{"formula": "RbCuBr3", "sg": "I4/mmm", "xc": "r2SCAN+U+rVV10", "real part of the dielectric function at 633 nm": 0.85, "imaginary part of the relative permittivity at 633 nm": 2.6}
{"formula": "P3221 SiO2(01-11) on I-42d CdSnP2(110)", "xc": "r2SCAN+rVV10 with HSE06 band edges", "valence band offset (SiO₂ relative to CdSnP₂) [eV]": -3.68, "conduction band offset (SiO₂ relative to CdSnP₂) [eV]": 2.99}
{"formula": "Ca₂Au₂Al", "sg": "C2/c, monoclinic", "xc": "DFT-r2SCAN", "resistivity × MFP, worst axis [×10⁻¹⁶ Ω m²]": 24.9}
{"formula": "SrHfP₂", "sg": "R3m, rhombohedral", "case": "Sb at the P position (Sb_P) (6-fold site), on 1 of 14 sublattice sites", "xc": "HISS", "average DOS within approximately ±0.4 eV of the Fermi level [states/eV per atom]": 0.056}
{"formula": "Tl2MnBr3F", "sg": "Immm", "xc": "r2SCAN+U+rVV10", "thallium 6s occupation number per atom": 1.9, "centre of gravity of the occupied Tl 6s states with respect to the top of the valence band [eV]": -3.72, "thallium 6p occupation number per atom": 0.7, "centre of gravity of the occupied Tl 6p states with respect to the top of the valence band [eV]": -2.52, "manganese 3d occupation number per atom": 5.2, "centre of gravity of the occupied Mn 3d states with respect to the top of the valence band [eV]": -2.77}
{"formula": "FrVBr₃", "sg": "P6₃/mmc, hexagonal", "xc": "r2SCAN+U+rVV10", "T_MFA [K]": 363, "Curie–Weiss temperature [K]": -379}
{"formula": "Eu₅Re₂O₁₂", "sg": "C2/m, monoclinic", "xc": "DFT-HSE06", "theoretical E_gap [eV]": 0.0}
{"formula": "TaNbCrMn", "sg": "P4mm, tetragonal", "xc": "DFT-r2SCAN", "Curie point temperature [K]": 356, "T_MFA [K]": 466, "Curie–Weiss temperature [K]": 446}
{"formula": "BaTaNbS₆", "sg": "P3, trigonal", "xc": "r2SCAN+rVV10", "spontaneous polarization [μC cm⁻²]": 17.6, "upper-bound estimate of the polarization reversal barrier Eb [meV atom⁻¹]": 18.1, "upper limit on the depth of the polar energy well [meV atom⁻¹]": 18.1, "upper bound on the ideal switching field [MV/cm]": 10.6, "excess energy of the non-polar reference phase over the polar crystal [meV atom⁻¹]": 18.1}
{"formula": "R3m GeTe(11-20) on Fm-3m NiO(100)", "xc": "r2SCAN+rVV10", "ideal work of separation [J/m^2]": 0.75, "shortest film–substrate distance [Å]": 2.62, "dipole potential step across the interface [eV]": -0.01}
{"formula": "SrSiP2", "sg": "I-42d", "xc": "DFT-r2SCAN", "position of the strongest Raman peak [1/cm]": 218, "area percentage of the strongest Raman peak": 26, "Raman scattering efficiency of the most intense mode [×10⁻⁹ per cm per sr]": 760, "Raman scattering efficiency dS/dΩ summed over all modes [×10⁻⁹ per cm per sr]": 3000, "average electronic dielectric constant": 8.50}
{"formula": "Mn2Au4Ni3", "sg": "C2/m", "xc": "PBEsol+DMFT", "largest screened d-shell local moment in the paramagnetic phase [μB]": 3.833, "highest instantaneous on-site magnetic moment of the d electrons [μB]": 3.931}